Computed values

MgSSe4Zn4 (I-4m2), on the lattice of CdZn4SSe4 / r2SCAN / lowest optical phonon frequency at Γ (imaginary shown as negative) 50.45 1/cm
CoNi2Pb (P4/mmm) / SevenNet-l3i5 (machine-learned potential) / lowest optical phonon frequency at Γ (imaginary shown as negative) 89.66 1/cm
Cd3Mg2S5 (R-3m) / PBEsol / lowest optical phonon frequency at Γ (imaginary shown as negative) 55.71 1/cm
YScIn2N4 (P4/mmm), +3.6% biaxial strain in the (001) plane / LDA (remark: doubtful) / lowest optical phonon frequency at Γ (imaginary shown as negative) -179.7 1/cm
BrMg2N (R-3m) / PBEsol / lowest optical phonon frequency at Γ (imaginary shown as negative) 75.91 1/cm / mean high-frequency relative permittivity 5.269 / orientation-averaged phonon thermal conductivity at 300 K 6.661 W/m·K / lattice thermal conductivity κ_⊥ (normal to c) at 300 K 7.918 W/m·K / average lattice thermal conductivity of the isotopically pure crystal at 300 K 6.779 W/m·K / mean long-wavelength refractive index 2.295
Hf3MgN4 (Pm-3m), +2.4% shear strain between [001] and [110] / HSE06 / lowest optical phonon frequency at Γ (imaginary shown as negative) 142.4 1/cm
GeSi6Sn (Pmm2), at 2 GPa / PBEsol / lowest optical phonon frequency at Γ (imaginary shown as negative) 65.33 1/cm
Cd3STe2 (Imm2), -3% biaxial strain in the (001) plane, other dimensions held / Stillinger-Weber (force field) / lowest optical phonon frequency at Γ (imaginary shown as negative) 68.10 1/cm